Simulation summary

| Compound | Symmetry | Functional | Remark | Result |
|---|---|---|---|---|
| Hf$_2$Cu in contact with diamond(110) | - | r²SCAN with HSE06 band edges | this method failed its lab check | n-type Schottky barrier height 4.27 eV; p-type Schottky barrier height 1.03 eV |
| K$_2$LiPaTe$_4$ | #10 | hybrid DFT (HSE06) | - | calculated bandgap energy 1.67 eV |
| olivine-type NaTmGeO$_4$ | - | DFT (r2SCAN) | - | principal EFG component V$_{zz}$ at the Na site 1.32 ×10²¹ V/m²; η of the EFG at Na 0.53; unsigned quadrupole coupling constant (QCC) of Na 3.31 MHz; highest NQR transition frequency for Na 1.73 MHz; principal EFG component V$_{zz}$ at the Ge site 6.18 ×10²¹ V/m²; η of the EFG at Ge 0.92 |
| C$_{16}$H$_{12}$O$_2$S$_9$ | #2 | r²SCAN+rVV10 | - | ΔE$_{hull}$ 236 meV atom⁻¹; E$_{coh}$ 4.73 eV atom⁻¹; density 1.80 g/cm³ |
| TiFeRhPt | #119 | DFT (r2SCAN) | - | plasma frequency ω$_p$ 4.92 eV; root mean square (RMS) electron velocity on the Fermi surface 4.47 ×10⁵ m/s; ρλ 10.5 ×10⁻¹⁶ Ω m²; minimum plasma energy ħω_p 4.63 eV; maximum plasma frequency 5.46 eV; electrical resistivity times electron mean free path (ρ·λ) for transport along the best axis 9.18 ×10⁻¹⁶ Ω m² |
| CoCuNi4Al8 | P2/m | MACE-MPA-0 (machine-learned potential) | - | G$_H$ 78.68 GPa; aggregate Young's modulus Y (VRH) 199.0 GPa; Poisson's ratio from the Hill-averaged bulk and shear moduli 0.265; polycrystalline longitudinal sound velocity 6.939 km s⁻¹; speed of sound (shear waves, polycrystal) 3.926 km s⁻¹; Debye temperature from elastic constants 548.4 K |
| Lu2Hf2O7 | C2/m | DFT (r2SCAN) | - | α$_e$ 1.83; polaronic binding energy of a conduction electron 127 meV; effective mass of the electron polaron 0.66 mₑ; hole Fröhlich coupling constant 3.97; binding energy E$_{pol}$ of a hole polaron 282 meV; polaron effective mass m$_p$* (holes) 6.5 mₑ |
| MgAg$_2$SnTe$_4$ | #82 | HISS | - | calculated direct band gap 1.368 eV |